First-principles data

According to DFT-r2SCAN, ScHfMn3Co (Cm) has a bulk modulus of 99 GPa. At the PET-MAD-S 1.6 (machine-learned potential) level, In4GaSb3As2 (R3m) shows a bulk modulus of 48 GPa. At the DFT-HSE06 level, Al3NiCoRu (P4mm) shows a bulk modulus of 194 GPa. According to DFT-r2SCAN, LuMn2Ge2 (I4/mmm) has a bulk modulus of 82 GPa. At the DFT-PBEsol level, PbZn2GeP4 (I-4) shows a bulk modulus of 73 GPa. At the DFT-r2SCAN level, Li3SbO4 (P2/c) shows a bulk modulus of 98 GPa. According to r2SCAN+rVV10, ordered Hg0.5Cd0.5Te (P3m1) has a bulk modulus of 43 GPa. At the DFT-r2SCAN level, Th2Co2Tl (Cmmm) shows a bulk modulus of 98 GPa. According to DFT-r2SCAN, Al2Ag4TiSc (P4/mmm) has a bulk modulus of 115 GPa. According to DFT-r2SCAN, Pd3Cu3Ga2 (Pmmm) has a bulk modulus of 166 GPa. At the DFT-r2SCAN level, Cu2Sr2TeO6Br2 (P21/c) shows a bulk modulus of 56 GPa. According to DFT-r2SCAN, Pd8La (I4/mmm) has a bulk modulus of 145 GPa. According to r2SCAN+U, FeZrF6 (P-1) has a bulk modulus of 8 GPa. At the r2SCAN+rVV10 level, XeF3 (P21/c) shows a bulk modulus of 17 GPa. According to DFT-r2SCAN, Au2Mg2SrGe2 (R-3m) has a bulk modulus of 67 GPa. At the r2SCAN+rVV10 level, BiIn2Te (R-3m) shows a bulk modulus of 51 GPa. According to DFT-r2SCAN, Ta2Ni3Al (P63/mmc) has a bulk modulus of 212 GPa. According to DFT (LDA), SrOs2O6 (P-31m) has a bulk modulus of 108 GPa. At the r2SCAN+U level, CrNb2O6 (C2/c) shows a bulk modulus of 114 GPa. According to DFT-PBEsol, CoSc6Sb2 (P-62m) has a bulk modulus of 83 GPa. According to r2SCAN+U, Pt2Pd2Ni4Zn3CdO16 (Pmm2) has a bulk modulus of 172 GPa. According to PET-OMAD-S (machine-learned potential), ordered Ge0.2Si0.8 (Imma) has a bulk modulus of 83 GPa. At the DFT-r2SCAN level, Al8Mn4Ca (I4/mmm) shows a bulk modulus of 82 GPa. According to DFT-PBEsol, ZnNi2Sb (Fm-3m) has a bulk modulus of 150 GPa.